| Crystal | Symmetry | Case | Functional | Remark | Result |
|---|---|---|---|---|---|
| GaAlF6 | No. 148 | Ga antisite on the Al site (Ga_Al), at the defect's most favorable μ limit | r2SCAN with HSE06 band edges | - | formation energy with Fermi level at valence band top (charge 0) 0.18 eV; formation energy with Fermi level at valence band top (charge -2) 18.85 eV |
| SrCa4P8 | No. 12 | Si-on-P substitution (Si_P), 4i site, fractional coordinates 0.45, 0, 0.34, growth regime where this defect forms most readily | r2SCAN with HSE06 band edges | further charges may be stable | formation energy with Fermi level at valence band top (charge +1) 0.71 eV; formation energy with Fermi level at valence band top (charge -1) 0.94 eV |
| BiCuOSe | No. 129 | Bi vacancy (V_Bi), at the defect's most favorable μ limit | r2SCAN with HSE06 band edges | - | formation energy with Fermi level at valence band top (charge 0) 1.75 eV; formation energy with Fermi level at valence band top (charge -1) 1.75 eV; formation energy with Fermi level at valence band top (charge -2) 1.75 eV; formation energy with Fermi level at valence band top (charge -3) 1.76 eV |
| BaAl2Te4 | No. 125 | K-on-Ba substitution (K_Ba), at the defect's most favorable μ limit | r2SCAN+rVV10 with HSE06 band edges | further charges may be stable | formation energy with Fermi level at valence band top (charge 0) 0.86 eV; formation energy with Fermi level at valence band top (charge -1) 1.03 eV |
| CaSi(BO3)2 | R-3 | B vacancy, in the growth that favours it most | r2SCAN with HSE06 band edges | - | formation energy with Fermi level at valence band top (charge +3) 0.24 eV; formation energy with Fermi level at valence band top (charge +2) 0.35 eV; formation energy with Fermi level at valence band top (charge +1) 1.65 eV; formation energy with Fermi level at valence band top (charge 0) 4.89 eV; formation energy with Fermi level at valence band top (charge -1) 7.63 eV; formation energy with Fermi level at valence band top (charge -2) 11.37 eV |
| BiBO3 | No. 14 | N-on-O substitution (N_O), 4e (0.26, 0.02, 0.36), under optimal growth conditions for forming this defect | r2SCAN with HSE06 band edges | - | formation energy with Fermi level at valence band top (charge +1) 3.12 eV; formation energy with Fermi level at valence band top (charge 0) 3.42 eV; formation energy with Fermi level at valence band top (charge -1) 4.52 eV |
| LaYTe3 | No. 63 | Y vacancy (V_Y), at the defect's most favorable μ limit | r2SCAN+rVV10 with HSE06 band edges | - | formation energy with Fermi level at valence band top (charge +1) 2.83 eV; formation energy with Fermi level at valence band top (charge 0) 2.71 eV; formation energy with Fermi level at valence band top (charge -1) 2.72 eV; formation energy with Fermi level at valence band top (charge -2) 2.79 eV; formation energy with Fermi level at valence band top (charge -3) 2.94 eV |
| AgZn3InS5 | No. 1 | Zn vacancy (V_Zn), 1a site, fractional coordinates 0.5, 0.34, 0.01, growth limit where the defect forms most readily | r2SCAN with HSE06 band edges | further charges may be stable | formation energy with Fermi level at valence band top (charge +2) 1.62 eV; formation energy with Fermi level at valence band top (charge 0) 2.08 eV; formation energy with Fermi level at valence band top (charge -1) 2.63 eV; formation energy with Fermi level at valence band top (charge -2) 3.60 eV |
| NaBS2O8 | No. 13 | Si-on-B substitution (Si_B), at the defect's most favorable μ limit | r2SCAN with HSE06 band edges | - | formation energy with Fermi level at valence band top (charge +1) -1.77 eV; formation energy with Fermi level at valence band top (charge 0) 3.23 eV; formation energy with Fermi level at valence band top (charge -1) 7.42 eV |
| Y3ONS2 | No. 12 | interstitial H atom (H_i), at the defect's most favorable μ limit | r2SCAN with HSE06 band edges | - | formation energy with Fermi level at valence band top (charge +1) -1.28 eV; formation energy with Fermi level at valence band top (charge -1) 3.39 eV |
| β-PbTeO3 | - | F-on-O substitution (F_O), 4a site, fractional coordinates 0.12, 0.48, 0.6, growth limit where the defect forms most readily | r2SCAN with HSE06 band edges | - | formation energy with Fermi level at valence band top (charge +1) -1.81 eV; formation energy with Fermi level at valence band top (charge -1) 4.13 eV |
| PtSiSb | No. 61 | Sb vacancy (V_Sb), at the defect's most favorable μ limit | r2SCAN with HSE06 band edges | - | formation energy with Fermi level at valence band top (charge +1) 2.59 eV; formation energy with Fermi level at valence band top (charge 0) 2.82 eV; formation energy with Fermi level at valence band top (charge -2) 3.73 eV; formation energy with Fermi level at valence band top (charge -3) 4.46 eV |